When the (30$\bar{1}$) facet of Cu$_2$BeSiSe$_2$S$_2$ in C2 (slab: large) is calculated with the study of adsorption in HSE06+D4 (starting from r²SCAN's structures), the adsorption energy of CO by HSE06+D4 is -0.73 eV.